Calculated properties

MoSeTe [Pmn21], atomically thin sheet, 2-layer-thick film
functional: PBE+D3(BJ)
cleaving energy: 0.62 J m⁻²

CdCl4Zn [C2/m], atomically thin sheet, 2-layer-thick film
functional: MACE-MPA-0+D3(BJ) (machine-learned potential)
cleaving energy: 0.22 J m⁻²